First-principles data

Q: What does r2SCAN+rVV10 give for C26H27NO4 (P1, #1)?
A: The mean C Bader volume is 9.8 Å3, the mean H Bader volume is 6.6 Å3, the mean O Bader volume is 15.3 Å3 and the mean N Bader volume is 10.3 Å3.

Task: estimate the r²SCAN result for an O–O defect pair (O(As)–O(As)) in GaAs (remark: the host may rearrange around O_As–O_As(0); the host may rearrange around O_As(-1)).
Answer: association energy (> 0 is attractive) for (O(As)-O(As))^{×} formed from O(As)′ + O(As)^{•} 1.44 eV

Task: estimate the r²SCAN result for Ru2NiB2 (P4/mbm, #127) (remark: metallic, and in good metals electrons carry most of the heat).
Answer: bulk modulus divided by modulus of rigidity 2.35, longitudinal sound velocity vL 7.29 km/s, shear wave velocity 3.80 km/s, average sound velocity 4.25 km/s, TD 595 K and minimum lattice thermal conductivity κ_min 1.8 W/m·K

Task: estimate the r²SCAN result for V3C2 (R-3c, #167).
Answer: elastic stiffness constant C11 432 GPa, elastic stiffness constant C12 214 GPa, elastic stiffness constant C13 176 GPa, elastic stiffness constant C33 466 GPa, elastic stiffness constant C44 147 GPa and elastic stiffness constant C14 9.1 GPa

Task: estimate the r²SCAN result for Heusler LiAg2Sn (Fm-3m).
Answer: DOS at EF with SOC 0.23 per eV per atom

Q: What does r2SCAN with HSE06 band edges give for an O vacancy defect in Ga5Sc3O12 (Ia-3d, #230) (in the growth that favours it most) (remark: further charges may be stable)?
A: The defect formation energy ΔHD,q (q = +1, EF = EV) is -1.80 eV and the defect formation energy ΔHD,q (q = 0, EF = EV) is 1.05 eV.

Q: What does r2SCAN+rVV10 give for YTeF (P4/nmm)?
A: The computed minimum direct energy gap is 0.96 eV and the computed SOC-corrected band gap is 0.69 eV.

Q: What does r²SCAN give for ZnGd2BaO5 (Pnma, #62) (at 600 K)?
A: The lattice thermal conductivity along the a axis within a single 100 nm grain is 1.4 W/m·K, the intragrain lattice thermal conductivity along b for a grain size of 100 nm is 1.9 W/m·K and the intragrain lattice thermal conductivity along c for a grain size of 100 nm is 1.4 W/m·K.

Task: estimate the HSE result for Cs2LiLa(BO3)2 (Pbcm).
Answer: computed minimum direct energy gap 6.09 eV and computed SOC-corrected band gap 6.10 eV

Q: What does r²SCAN give for InAuS2 (R-3m, #166) (at 300 K)?
A: The 50% thermal conductivity accumulation frequency at 100 nm grain size is 51 cm^-1 and the 90% thermal conductivity accumulation frequency at 100 nm grain size is 143 cm^-1.

Task: estimate the r2SCAN with the coupling to phonons result for Rh5B2 (C2/c, #15).
Answer: γ (r2SCAN) 25.56 mJ/(mol K²)

Q: What does HSE give for GaRhLa (C2/m, #12) (on the lattice of LaCuGa)?
A: The computed bandgap energy is 0.00 eV.

Q: What does GGA-PBEsol give for Au at the Zn position (site 2 of 2) in In2Zn5S8 (I-4m2, #119) (1 in 10)?
A: The computed largest Eg near the Fermi energy is 1.132 eV and the computed energy separation between the highest filled and lowest empty states is 0.000 eV.
As measured, undoped In2Zn5S8 (hexagonal) has a band gap of 2.84 eV.

Task: estimate the G0W0 with the Wannier-Mott model (from r2SCAN) result for chalcopyrite GaLiTe2 (I-42d, #122) (remark: with the binding by the Wannier-Mott model).
Answer: computed optical band gap (G0W0-BSE) 2.93 eV and lowest direct excitonic transition energy from G₀W₀ and the Bethe–Salpeter equation 2.93 eV
Measurements on it find a band gap of 2.31 eV (chalcopyrite).

Q: What does r²SCAN give for In4Pt3RhBa2 (P-4m2, #115)?
A: The electric field gradient Vzz at Ba is 0.59 ×10²¹ V/m², the modulus of the barium nuclear quadrupole coupling e²Qq/h is 3.37 MHz, the Ba NQR frequency ν_NQR (highest line) is 1.68 MHz and the Rh quadrupolar asymmetry parameter ηQ is 0.00.

Q: What does r²SCAN give for the (150) surface of Sr2Nb2O7 (Cmc21) (ending in SrO2 over Nb)?
A: The outward displacement of the outermost Sr atoms relative to the slab centre is -0.21 angstrom.

Q: What does r²SCAN give for BiSbO4 (P2_1/c, #14)?
A: The average QTAIM charge of Bi is 2.05 e, the average QTAIM charge of Sb is 3.06 e and the average QTAIM charge of O is -1.28 e.

Task: estimate the r²SCAN result for Al3GaPt2Sc2 (Cm, #8).
Answer: elastic stiffness constant C46 2.0 GPa

Q: What does HSE06 with spin–orbit coupling give for p-type transport in OsHf (Pm-3m, #221)?
A: The Seebeck coefficient α for a doping density of 1e+18/cm³ at room temperature is 6 μV K⁻¹, the Seebeck coefficient α for a doping density of 1e+19/cm³ at room temperature is 7 μV K⁻¹, the Seebeck coefficient α for a doping density of 1e+20/cm³ at room temperature is 6 μV K⁻¹ and the Seebeck coefficient α for a doping density of 1e+21/cm³ at room temperature is 8 μV K⁻¹.

Q: What does r²SCAN give for the (31-1) face of Mo2Gd2C3 (C2/m, #12) (top layer Mo, then Gd2C3)?
A: The surface energy γ is 1.54 J m⁻².

Task: estimate the AM05 result for wurtzite AlP (P63mc) (-0.8% biaxial strain in the (0001) plane).
Answer: energy relative to the unstrained structure 1.557 meV/atom and ⟨σ∥⟩ (tension positive) -1.539 GPa

Task: estimate the HSE result for Ga2AlP2As (Imm2) (+3% biaxial strain in the (010) plane, other dimensions held).
Answer: computed smallest valence-to-conduction band gap at the same k-point 2.053 eV

Q: What does r2SCAN+U give for CrSmTeO6 (P-31c, #163)?
A: The electron DOS effective mass is 0.93 m₀, the NC (300 K) is 2.3e+19 cm^-3, the energy of the next same-spin conduction band above the lowest conduction band is 0.00 eV, the hole effective mass mp* is 5.3 m₀, the mdh* is 6.2 m₀ and the NV (300 K) is 3.8e+20 cm^-3.

Task: estimate the r²SCAN result for Au7AgCu4 (P-1, #2).
Answer: plasma energy ħω_p 7.30 eV, RMS Fermi velocity 10.8 ×10⁵ m/s, ρλ 10.3 ×10⁻¹⁶ Ω m², ħω_p,min 6.65 eV, maximum plasma energy ħω_p 7.81 eV and product of resistivity and electron mean free path along the most favourable axis 9.14 ×10⁻¹⁶ Ω m²